formula & space group & functional & result \\
\hline
MoSi & P4/nmm & r2SCAN & electrons per atom (filled shells, Mo 4d) 5.4; band centre from the Fermi level (filled shells, Mo 4d) -2.79 eV; electrons per atom (filled shells, Si 3p) 2.6; band centre from the Fermi level (filled shells, Si 3p) -4.32 eV \\
Ta$_6$TeSe$_2$ & C2/m & r²SCAN+rVV10 & electrons per atom (filled shells, Se 4p) 4.4; band centre from the Fermi level (filled shells, Se 4p) -5.08 eV \\
BaPt$_2$Zn$_3$ & Cmcm & r2SCAN & electrons per atom (filled shells, Ba 5p) 6.0; band centre from the Fermi level (filled shells, Ba 5p) -13.93 eV; electrons per atom (filled shells, Pt 5d) 9.4; band centre from the Fermi level (filled shells, Pt 5d) -3.35 eV; electrons per atom (filled shells, Zn 3d) 10; band centre from the Fermi level (filled shells, Zn 3d) -7.41 eV \\
Hf$_7$Sb$_2$As$_2$ & Imm2 & r2SCAN & electrons per atom (filled shells, As 4s) 1.4; band centre from the Fermi level (filled shells, As 4s) -12.23 eV; electrons per atom (filled shells, As 4p) 3.6; band centre from the Fermi level (filled shells, As 4p) -4.37 eV \\
Ca2AuZn2 & C2/m & r2SCAN & electrons per atom (filled shells, Au 5d) 9.8; band centre from the Fermi level (filled shells, Au 5d) -4.91 eV; electrons per atom (filled shells, Zn 3d) 10; band centre from the Fermi level (filled shells, Zn 3d) -7.44 eV \\
Ag2Ga2SeS3 & C2 & r2SCAN & electrons per atom (filled shells, Ag 4d) 9.8; band centre from the valence band top (filled shells, Ag 4d) -2.98 eV; electrons per atom (filled shells, Ga 4s) 1.0; band centre from the valence band top (filled shells, Ga 4s) -7.95 eV; electrons per atom (filled shells, Ga 4p) 1.7; electrons per atom (filled shells, Se 4p) 4.6 \\
La$_2$NbPt$_3$Si$_4$ & P$\bar{4}$m2 & r2SCAN & electrons per atom (filled shells, La 5d) 2.2; band centre from the Fermi level (filled shells, La 5d) -2.95 eV; electrons per atom (filled shells, La 4f) 0.2; band centre from the Fermi level (filled shells, La 4f) -2.06 eV; electrons per atom (filled shells, Nb 4d) 4.3; band centre from the Fermi level (filled shells, Nb 4d) -2.24 eV \\
CaFeSnF$_6$ & P4$_2$nm & r²SCAN+U & electrons per atom (filled shells, Fe 3d) 6.1; band centre from the valence band top (filled shells, Fe 3d) -3.25 eV; electrons per atom (filled shells, Sn 5s) 1.8; band centre from the valence band top (filled shells, Sn 5s) -4.03 eV; electrons per atom (filled shells, Sn 5p) 0.7; band centre from the valence band top (filled shells, Sn 5p) -5.42 eV \\
U$_3$Cu$_4$Ge$_4$ & Immm & r2SCAN & electrons per atom (filled shells, U 6d) 2.8; band centre from the Fermi level (filled shells, U 6d) -3.10 eV; electrons per atom (filled shells, U 5f) 3.0; band centre from the Fermi level (filled shells, U 5f) -0.58 eV; electrons per atom (filled shells, Cu 3d) 9.7; band centre from the Fermi level (filled shells, Cu 3d) -3.42 eV \\
C$_7$H$_7$Ag$_2$BrO$_8$S & P$\bar{1}$ & r²SCAN+rVV10 & electrons per atom (filled shells, Ag 4d) 9.9; band centre from the valence band top (filled shells, Ag 4d) -1.56 eV; electrons per atom (filled shells, H 1s) 0.4; band centre from the valence band top (filled shells, H 1s) -7.19 eV; electrons per atom (filled shells, C 2p) 2.6; band centre from the valence band top (filled shells, C 2p) -5.49 eV \\
Cs2La2HfSe6 & C2/m & r²SCAN+rVV10 & electrons per atom (filled shells, Se 4p) 4.8; band centre from the valence band top (filled shells, Se 4p) -1.40 eV \\
NbOsTe$_4$ & Pmn2$_1$ & r²SCAN+rVV10 & electrons per atom (filled shells, Os 5d) 7.1; band centre from the Fermi level (filled shells, Os 5d) -2.74 eV; electrons per atom (filled shells, Nb 4d) 4.3; band centre from the Fermi level (filled shells, Nb 4d) -2.54 eV; electrons per atom (filled shells, Te 5s) 1.8; band centre from the Fermi level (filled shells, Te 5s) -11.41 eV \\
UCu$_2$K$_2$S$_4$ & No. 12 & r2SCAN & electrons per atom (filled shells, K 3p) 6.0; band centre from the valence band top (filled shells, K 3p) -14.86 eV; electrons per atom (filled shells, Cu 3d) 9.7; band centre from the valence band top (filled shells, Cu 3d) -2.57 eV; electrons per atom (filled shells, U 6d) 2.5; electrons per atom (filled shells, U 5f) 2.9 \\
Cu$_{15}$AuAl$_4$ & P4/mmm & r2SCAN & electrons per atom (filled shells, Cu 3d) 9.8; band centre from the Fermi level (filled shells, Cu 3d) -3.38 eV; electrons per atom (filled shells, Au 5d) 9.7; band centre from the Fermi level (filled shells, Au 5d) -5.22 eV; electrons per atom (filled shells, Al 3p) 2.7; band centre from the Fermi level (filled shells, Al 3p) -4.13 eV \\
Ca$_2$In$_3$Si$_2$ & C2/m & r2SCAN & electrons per atom (filled shells, In 5s) 1.3; band centre from the Fermi level (filled shells, In 5s) -5.14 eV; electrons per atom (filled shells, In 5p) 2.1; band centre from the Fermi level (filled shells, In 5p) -3.19 eV; electrons per atom (filled shells, Si 3p) 3.3; band centre from the Fermi level (filled shells, Si 3p) -2.92 eV \\
TaNi$_{12}$Sn$_3$ & P4/mmm & r2SCAN & electrons per atom (filled shells, Sn 5p) 3.0; band centre from the Fermi level (filled shells, Sn 5p) -4.75 eV \\